* CsMn2P2 (I4/mmm): DFT-r2SCAN total magnetic moment 0.00 μB/formula unit